| Formula | Symmetry | Case | Theory | Remark | Result |
|---|---|---|---|---|---|
| LiAuThTe3 | #63 | - | r2SCAN+rVV10 | - | theoretical least direct gap with spin-orbit coupling 0.71 eV |
| Ni2AgCuIn8 | #89 | - | r2SCAN+rVV10 | - | volume 19.3 Å³/atom |
| Bi6Se4S2Te3 | Cm | - | HSE06+D3 | - | lattice constant a 7.262 Å; lattice constant b 12.58 Å; lattice constant c 10.27 Å; density 7.344 g/cm³; mean distance to the nearest neighbour 2.880 Å; β of the conventional cell 103.6 ° |
| BaPtCuBi2 | #11 | - | r2SCAN+rVV10 | - | quadrupole coupling size (Cu) 3.56 MHz; highest NQR line (Cu) 2.05 MHz |
| La3BiS2 | #164 | - | r2SCAN+rVV10 | - | states at the Fermi level per eV per atom of its element (La 5d) 0.60; states at the Fermi level per eV per atom of its element (La 4f) 0.14; states at the Fermi level per eV per atom of its element (Bi 6s) 0.002; states at the Fermi level per eV per atom of its element (Bi 6p) 0.10; states at the Fermi level per eV per atom of its element (S 3p) 0.055 |
| Sc2ZrIn | #123 | -2% (001) biaxial strain | mBEEF | doubtful | energy relative to the unstrained cell 5.208 meV/atom |
| SrAl4S7 | #15 | -2% uniaxial strain parallel to [010] | PBEsol | - | lowest optical phonon at the zone centre (negative if imaginary) 30.11 cm⁻¹; mean electronic relative permittivity 4.686; long-wavelength refractive index (mean over directions) 2.165 |
| CaPd6Sb | #123 | - | r2SCAN | - | resistivity times mean free path along worst axis 21.5 ×10⁻¹⁶ Ω m² |
| glassy O-Sn (33.3 at.% Sn, balance O) | - | Si-for-Sn substitution, avg. over sites | r2SCAN | the same calculation in HSE06 failed its lab check; a learned potential made the glass | transition level above valence band (+1/0) 0.12 eV |
| NaLi2Rh3O6 | #12 | - | r2SCAN | - | mean electron mass 1.40 m_e |
| Pd7AuGa2 | #139 | - | r2SCAN | - | electrons per atom (filled shells, Pd 4d) 9.4; band centre from the Fermi level (filled shells, Pd 4d) -2.47 eV; electrons per atom (filled shells, Au 5d) 9.7; band centre from the Fermi level (filled shells, Au 5d) -3.99 eV; electrons per atom (filled shells, Ga 4s) 1.2; band centre from the Fermi level (filled shells, Ga 4s) -6.92 eV |
| YPt2B2 | #15 | - | r2SCAN | - | elastic constant (C44) 72.6 GPa; elastic constant (C55) 61.3 GPa; elastic constant (C66) 56.9 GPa; elastic constant (C15) -7.5 GPa; elastic constant (C25) 12.9 GPa; elastic constant (C35) 9.9 GPa |
| Cs2LiCeBr6 | Fm-3m | - | r2SCAN+U | - | distance to the next valence band of its spin 1.32 eV; distance to the valence top of the other spin 1.33 eV |
| Si3N4 | - | Sn migration by the interstitial mechanism, β-phase, charge +2 | RPA+ on HSE06's orbitals | this method missed its lab check | migration barrier (along [0 0 1]) 0.08 eV |
| Hf4ZnC3 | #194 | - | r2SCAN | - | colour CIELAB (L*) 67; colour CIELAB (a*) 7; colour CIELAB (b*) -3; colour CIELAB (C*) 8 |
| Sr3Ga2HfO8 | #164 | - | r2SCAN | - | energy of formation -2.89 eV/atom |
| AsP | - | Sb substituting for As in a sheet, 1 in 16 | PBEsol | - | substitution energy 0.23 eV |
| CrHfTaO6 | #102 | - | r2SCAN+U | - | distance to the next valence band of its spin 0.00 eV |
| Zr2TiCrN4 | Imma | - | SevenNet-l3i5 (machine-learned potential) | - | energy of formation -1.27 eV/atom |
| Pd6Te3Se | R3 | - | MACE-MPA-0 (machine-learned potential) | - | volume 21.2 Å³/atom |
| InSbTe3 | #160 | strained +3% in shear between [1-100] and [0001] | rVV10 | without LO-TO splitting | top optical phonon 149 cm-1 |
| Cu3Si | #59 | - | r2SCAN | - | bulk modulus 164 GPa |
| c-Si | - | defect pair of a C substitutional and Fe at an interstitial site | HSE06 | - | binding energy (positive if they attract) (Fermi level at the valence band's top) -0.03 eV; binding energy (positive if they attract) (Fermi level at mid-gap) -0.03 eV; binding energy (positive if they attract) (Fermi level at the conduction band's bottom) -0.13 eV; binding energy (positive if they attract) (between neutral defects) -0.13 eV |
| CaNi2Cd | #166 | - | r2SCAN | - | lowest optical phonon at the zone centre (negative if imaginary) 76.20 cm⁻¹ |
| orthorhombic Si2N2O(110)/cubic antiperovskite Ca3PN(110) heterojunction | - | - | r2SCAN+rVV10 with HSE06 band edges | - | valence offset (film less substrate) -2.92 eV; conduction offset (film less substrate) 2.12 eV |
| Pr2MoC2 | #136 | - | r2SCAN | - | plasma energy 2.1 eV; root mean square Fermi speed 0.24 ×10⁶ m/s; states of both spins at Fermi level 0.53 per eV per atom; electron phonon coupling lambda 0.50; transport electron phonon coupling 0.53; phonon energy below which half of the transport coupling lies 25 meV |
| La6CoZn2 | P-62m | neutral Co interstitial, 27-atom cell | r2SCAN | - | largest shift of a host atom 0.739 Å |
| monoclinic Bi4Ti3O12 | - | - | r2SCAN | - | strongest infrared line 242 cm-1; strongest infrared line's intensity 3999 km/mol; total infrared intensity 30360 km/mol; highest polar longitudinal frequency 864 cm-1 |
| SrRhNiBiSb | #129 | 1/1 superlattice | PBEsol | - | energy of formation -0.54 eV/atom |
| Ta4S9Cl8 | #107 | - | r2SCAN+rVV10 | - | mean Bader charge (Ta) 2.19 e; mean Bader charge (S) -0.49 e; mean Bader charge (Cl) -0.54 e |
| Cd2Sc3InO8 | R-3m | - | PBEsol | - | static permittivity 15.0 |
| RuHBr4 | C2/c | - | r2SCAN+rVV10 shifted to the HSE06 gap | - | refractive index at long wavelengths 2.20; electronic permittivity 4.84; birefringence at long wavelengths 0.183; birefringence at 589 nm 0.766; onset of direct absorption at 1 per μm 1.88 eV |